First-principles data

Task: estimate the r2SCAN+U result for BaCoPuO5 (C2/c).
Answer: ΔE_hull 94 meV/atom, ρ 6.70 g cm⁻³ and formation energy with SOC -2.634 eV atom⁻¹

Task: estimate the HSE06 result for Mg3Cd3Se2Te4 (P3m1).
Answer: calculated E_gap 1.74 eV

Q: What does r2SCAN + SOC give for electrons in hexagonal Pb3La5P (P6_3/mcm, no. 193) (remark: The undoped crystal's own electrons and holes change the coefficient by 10 μV/K or more up to 10²⁰ per cm³ at 300 K, up to 10²¹ at 600 K and up to 10²¹ at 900 K, and the second set's often at heavier doping and lower temperature too. Those values hang on the gap, and on giving electrons and holes the same relaxation time. r2SCAN can close a real gap. HSE06 gives these bands no gap)?
A: The peak thermoelectric power factor per relaxation time at 300 K is 9.8 ×10¹⁰ W/(m K² s), the peak thermoelectric power factor per relaxation time at 600 K is 11 ×10¹⁰ W/(m K² s) and the peak thermoelectric power factor per relaxation time at 900 K is 11 ×10¹⁰ W/(m K² s).

Q: What does r²SCAN give for tetragonal SnRh5Si (P4/mmm, no. 123)?
A: The Rh 4d partial density of states at the Fermi level per eV per Rh atom is 0.83, the Sn 5s partial density of states at the Fermi level per eV per Sn atom is 0.10, the Sn 5p partial density of states at the Fermi level per eV per Sn atom is 0.17 and the Si 3p partial density of states at the Fermi level per eV per Si atom is 0.28.

Q: What does r²SCAN give for a dilute Te solute in V2C (P-3m1) (remark: it replaces V)?
A: The dissolution energy at saturation is 5.29 eV and the volume change of the host lattice is 7.7 Å³ per solute atom.

Task: estimate the r2SCAN+U+rVV10 shifted to the HSE06 gap result for MgNiI4 (P2/m).
Answer: calculated absorption onset relative to the band gap 0.23 eV, direct absorption onset at α = 10 μm⁻¹ 2.99 eV, α_dir(589 nm) 0.00 per μm and ideal solar conversion efficiency of a 0.5 micron thick PV cell without phonon-assisted absorption 6.2 %

Task: estimate the r2SCAN+rVV10 result for Ba6Pt2Cu (C2/m).
Answer: M_tot (monolayer) 0.64 μB per formula unit, monolayer thickness t (top to bottom atomic plane) 3.35 Å, bulk interlayer spacing 7.41 Å and minimum interlayer atom–atom distance 4.65 Å

Task: estimate the r²SCAN result for trigonal CrZnTeO6 (P-31c, no. 163).
Answer: ΔE_hull 62 meV/atom, E_coh 4.22 eV atom⁻¹, ρ 5.82 g cm⁻³ and formation energy with SOC -1.510 eV atom⁻¹

Q: What does r²SCAN give for monoclinic CuLa2S4 (P2_1/c, no. 14)?
A: The C11 is 104 GPa, the C12 is 54.4 GPa, the C13 is 46.8 GPa, the C22 is 119 GPa, the C23 is 36.8 GPa and the C33 is 102 GPa.

Q: What does r2SCAN+rVV10 give for monoclinic CrSbTe4 (C2/m, no. 12)?
A: The Fermi-level density of states is 0.50 per eV per atom.

Task: estimate the r²SCAN result for tetragonal BiLu2O2 (I4/mmm, no. 139).
Answer: real permittivity ε′ at 633 nm 0.12 and imaginary part of the dielectric function at 633 nm 0.53

Task: estimate the r²SCAN result for cubic Fe6Y12Ge (Im-3, no. 204).
Answer: d ln M/d ln V 0.81 and bulk modulus (K) 54.8 GPa

Q: What does phonons alone in PBEsol, with the spins held in order, at 300 K give for tetragonal Co2Mn (I4/mmm, no. 139)?
A: The intrinsic (phonon-limited) resistivity ρ at 300 K is 16.48 μΩ·cm and the phonon-limited electron mean free path at 300 K is 5.8 nm.

Task: estimate the r²SCAN result for hexagonal Al3Ti3Hf (P6_3/m, no. 176).
Answer: C11 207 GPa, C12 71.7 GPa, C13 79.1 GPa, C33 205 GPa and C44 74.3 GPa

Q: What does r2SCAN+rVV10 give for single-layer h-BN on a Pt (110) electrode?
A: The unrelaxed W_sep is 0.652 J m⁻², the sheet-to-surface distance is 2.762 Å, the WF of the contact is 5.429 eV and the vacuum-level shift ΔE_vac upon sheet adsorption is -1.317 eV.

Q: What does r2SCAN shifted to the HSE06 gap give for triclinic AgGd3O6 (P-1, no. 2)?
A: The index of refraction at 37° to the a-axis for a wavelength of 589 nm is 2.07, the refractive index at 30° from [001] at a wavelength of 589 nm is 2.57 and the n (λ = 589 nm, E at 21° to b) is 2.70.

Task: estimate the r²SCAN result for tetragonal CrCu4Se4 (I-42m, no. 121) (remark: without LO-TO splitting).
Answer: ω_max(Γ) 273 cm⁻¹

Task: estimate the r²SCAN result for the (110) surface plane of β1-ZnNi (P4/mmm, no. 123) (non-spin-polarized).
Answer: WF 4.55 eV

Task: estimate the r2SCAN + SOC result for monoclinic BaKAsS3 (P2_1/c, no. 14).
Answer: electronic band gap at the r2SCAN+SOC level 2.42 eV

Task: estimate the r²SCAN result for CsPtAtO6 (P312).
Answer: ΔE_hull 73 meV/atom, ρ 6.22 g cm⁻³ and formation energy with SOC -0.618 eV atom⁻¹

Task: estimate the r2SCAN+rVV10 result for amorphous Al2O3–La2O3–HfO2 (29.2 mol% Al2O3, 24.6 mol% La2O3, 46.2 mol% HfO2) (remark: a learned potential made the glass).
Answer: mass density 6.294 g cm⁻³, E-modulus 111.847 GPa, average cation coordination number 5.843, average nearest-neighbor bond length 2.177 Å and formation energy -3.574 eV atom⁻¹

Task: estimate the r2SCAN+rVV10 shifted to the HSE06 gap result for orthorhombic Ag5PSe4Br2 (Amm2, no. 38).
Answer: calculated absorption onset relative to the band gap 0.31 eV, direct absorption onset at α = 10 μm⁻¹ 2.80 eV, α_dir(589 nm) 0.50 per μm and ideal solar conversion efficiency of a 0.5 micron thick PV cell without phonon-assisted absorption 16.1 %

Q: What does r²SCAN give for gamma-BeLi2SiO4 (calculated at 300 K)?
A: The force from third-order IFCs as % of that from second-order IFCs at classical thermal displacements is 15, the Γ_4ph as a percentage of Γ_total for heat-carrying phonons is 5 and the percent of lattice heat conduction due to interband phonon tunneling is 4.

Task: estimate the r²SCAN result for monoclinic In4Sr3Ge2 (C2/m, no. 12).
Answer: C46 2.2 GPa

Task: estimate the r²SCAN result for monoclinic AlIn3N2As2 (Cm, no. 8).
Answer: lowest Γ-point phonon frequency excluding acoustic modes (imaginary reported as negative) 44.02 cm⁻¹

Q: What does r²SCAN give for tetragonal PdIrLaSi2 (I-4m2, no. 119)?
A: The average La Bader charge is 1.57 e, the average Ir Bader charge is -1.41 e, the average Pd Bader charge is -0.70 e and the average Si Bader charge is 0.27 e.

Task: estimate the r²SCAN result for Mg on Zn's site next to a vacancy of Zn in InGaZnO4 (P2/m) (an ordered alloy) (remark: the host may rearrange around Mg_Zn–v_Zn(0)).
Answer: metastable (0/1−) level relative to the valence band maximum 0.07 eV

Q: What does r2SCAN+U give for trigonal IrNiTeO6 (P-31c, no. 163) (remark: without LO-TO splitting)?
A: The ω_max(Γ) is 684 cm⁻¹.

Q: What does DD-r2SCANH give for V_In (q = 0) (site 2 of 2) in trigonal Al2In2P3As (P3m1, no. 156) (32 atoms/cell) (remark: doubtful: the moment doesn't fit the electron count, so bands are partly filled on this k-mesh)?
A: The calculated largest energy gap near the Fermi level is 1.243 eV, the calculated highest occupied to lowest unoccupied eigenvalue gap is 0.000 eV, the total spin magnetic moment of the cell is 1.5 μB and the largest atomic spin magnetic moment is 0.348 μB.

Task: estimate the r2SCAN with hybrid band edges result for an a-Al0.9Si0.1O1.33N0.15 gate dielectric on GaN (remark: a learned potential made the glass; this method failed a lab check: barrier for electrons).
Answer: conduction band offset (Al0.9Si0.1O1.33N0.15 relative to GaN) 2.549 eV

Q: What does vdW-DF-cx give for cubic AlTe (Fm-3m, no. 225)?
A: The magnetic moment per atom is 0.00 μB per atom.

Q: What does r²SCAN give for tetragonal Al5RhLa (P4/mmm, no. 123)?
A: The plasma energy is 4.86 eV, the rms electron group velocity at E_F is 8.42 ×10⁵ m/s, the λ × ρ_0 is 17.9 ×10⁻¹⁶ Ω m², the lowest Drude plasma frequency is 3.41 eV, the maximum plasma energy ħω_p is 5.44 eV and the ρ_0λ along the best axis is 14.4 ×10⁻¹⁶ Ω m².